First-principles data

* hexagonal BaSrH3NO6 (P-6, hexagonal): rSCAN unit cell volume 145.9 Å³, number of atoms in the cell 12, volume per atom 12.16 Å³
* LuZrPSe (R3m): rev-vdW-DF2 unit cell volume (hexagonal axes) 245.1 Å³, number of formula units Z 3
* trigonal TiSnPtSe6 (P312, trigonal): optB88-vdW unit cell volume (9 atoms) 225.1 Å³
* rhombohedral Sc2BiS (R-3m, rhombohedral): r2SCAN unit cell volume (hexagonal axes) 263.3 Å³, number of formula units Z 3
* rhombohedral ordered SnS0.4Se0.4Te0.2 (R3m, rhombohedral): MS0 unit cell volume (hexagonal axes, 30 atoms) 813.7 Å³, volume per atom 27.12 Å³
* monoclinic Cd2SeSO8 (Pm, monoclinic): LDA unit cell volume 149.3 Å³, number of formula units Z 1
* moganite (SiO2): SevenNet-0 (machine-learned potential) unit cell volume (36 atoms) 499.4 Å³, volume per atom 13.87 Å³
* baddeleyite TiO2: PET-MAD-S 1.6 (machine-learned potential) unit cell volume 117.9 Å³, number of formula units Z 4